Computed values

According to HSE06+SOC, electrons in the conduction band of indium sulfide (In₂S₃) (space group R3̄c, rhombohedral) has a peak thermoelectric power factor per relaxation time at room temperature of 1.3 ×10¹⁰ W/(m K² s), a peak thermoelectric power factor per relaxation time at 600 K of 3.6 ×10¹⁰ W/(m K² s) and a peak thermoelectric power factor per relaxation time at 900 K of 6.5 ×10¹⁰ W/(m K² s). At the r2SCAN+SOC level, vanadium molybdenum sulfide (VMo₂S₄) (space group C2/m, monoclinic) shows an orbital contribution to the V magnetic moment with spins oriented along [0.35 −0.89 1] of -0.021 μB, an orbital contribution to the Mo magnetic moment with spins oriented along [0.35 −0.89 1] of -0.005 μB, an orbital contribution to the V magnetic moment with spins oriented along [−0.40 1 0.84] of -0.014 μB and an orbital contribution to the Mo magnetic moment with spins oriented along [−0.40 1 0.84] of -0.013 μB. According to r2SCAN+rVV10 with HSE06 band edges, Ge on P's site in Sr3P4 (space group Fdd2) (site 16b at 0.08 0.5 1.0, in the growth that favours it most) has an energy of formation for net charge +1 with the electron chemical potential at the VBM of 0.66 eV, an energy of formation for net charge 0 with the electron chemical potential at the VBM of 0.99 eV and an energy of formation for net charge -1 with the electron chemical potential at the VBM of 1.78 eV. According to r2SCAN, lanthanum tantalum oxide (LaTaO₄) (space group P2₁/c, monoclinic) has a hole effective mass at 3 degrees from the crystallographic c direction of 1.5 m₀, a m*h,b of 3.0 m₀ and a hole eff. mass (3° from bc-plane normal) of 28 m₀. According to r2SCAN, TlInF3 (space group I4/mmm) has a calculated lowest direct energy gap with spin–orbit effects of 3.60 eV. At the r2SCAN+rVV10 level, NbSe₂(0001)/BaHCl(001) shows a smallest cross-interface atomic separation of 3.37 Å and an interface dipole potential step ΔV of 0.0663 eV. According to r2SCAN+U shifted to the HSE06 gap, CeSmO₂Cl₂ (space group P4mm, tetragonal) has a long-wavelength refractive index of 1.93, a clamped-ion dielectric permittivity ε(∞) of 3.71, a real refractive index (589 nm) of 1.95, an optical birefringence (λ → ∞) of 0.034, an optical anisotropy Δn (589 nm) of 0.036 and a Vd of 52. According to r2SCAN with HSE06 band edges, a Co-for-Mg substitution (Co_{Mg}) in spinel MgSc₂S₄ (in the growth that favours it most) has an energy of formation for net charge +3 with the electron chemical potential at the VBM of 0.51 eV, an energy of formation for net charge +2 with the electron chemical potential at the VBM of -0.06 eV, an energy of formation for net charge +1 with the electron chemical potential at the VBM of -0.10 eV, an energy of formation for net charge 0 with the electron chemical potential at the VBM of 0.22 eV and an energy of formation for net charge -1 with the electron chemical potential at the VBM of 2.55 eV. According to optPBE-vdW, HfMn2P2 (space group I4/mmm) has a formation energy from the elements of -0.76 eV per atom. According to r2SCAN shifted to the HSE06 gap, radium tantalum vanadium oxide (RaTa₂V₂O₁₁) (space group R3̄m, rhombohedral) has an optical absorption edge at 1 μm⁻¹ (direct transitions only) of 4.51 eV, a calculated excess of the optical onset over the energy gap of 0.40 eV, an optical absorption edge at 10 μm⁻¹ (direct transitions only) of 4.83 eV, a direct absorption coefficient at 589 nm of 0.00 per μm and an ideal solar cell efficiency for a 0.5 μm thick absorber with direct absorption only of 0.0 %. At the r2SCAN+rVV10 level, Mn(SeO₄)₂ (space group C2/m, monoclinic) (at 300 K) shows a heat capacity at constant volume (Cv) of 2.20 MJ/(m³ K). According to r2SCAN, silver gold antimonide (Ag₂Au₄Sb) (space group I4/mmm, tetragonal) has an interband ε2 at 0.5 eV of 80, an interband ε2 at 0.75 eV of 66, an interband ε2 at 1 eV of 44, an interband ε2 at 1.25 eV of 30, an interband ε2 at 1.5 eV of 22 and an interband ε2 at 2 eV of 20. According to HSE06, monoclinic SF₆ has a calculated band-gap energy of 9.20 eV. According to rev-vdW-DF2, Zr₂Ta₂SeSTe₆ (space group P3m1, trigonal) (2 + 2 superlattice) has a D(E) averaged from about 0.4 eV below to about 0.4 eV above EF of 0.464 states/eV per atom. At the MACE-MPA-0 (machine-learned potential) level, Mo3Ag (space group Pm-3n) shows a cell volume per atom of 16.0 Å³/atom. At the r2SCAN with HSE06 band edges level, a N-for-O substitution (N_{O}) in lithium tantalum oxide (LiTaO₃) (space group Pnma, orthorhombic) (site 8d at 0.2 0.6 0.71, in the growth that favours it most) shows a defect formation enthalpy with the Fermi energy at midgap of 2.16 eV.